Al1 Zr4 (I4/m, no. 87); HISS; volume of the conventional unit cell: 219.4 Å³; number of atoms in the cell: 10
H1 O5 P1 V1 (P-1, no. 2); r²SCAN+U; volume of the conventional unit cell (16 atoms): 169.1 Å³
P4 Sr3 (Fdd2, no. 43); PET-OMAD-S (machine-learned potential); volume of the conventional unit cell (Z = 8): 1403 Å³; volume per atom: 25.05 Å³
Co1 Mn3 (Pm-3m, no. 221); MEAM (force field); volume of the conventional unit cell: 47.56 Å³; number of formula units Z: 1